DFT results

According to DFT (r2SCAN), Ca2Ga5Ir3 in Ibam has an electric field gradient V_zz at Ca of 2.19 ×10²¹ V/m², an EFG asymmetry parameter η at the Ca site of 0.45, a magnitude of e²qQ/h at the Ca site of 2.16 MHz and a highest-frequency Ca NQR line of 0.453 MHz.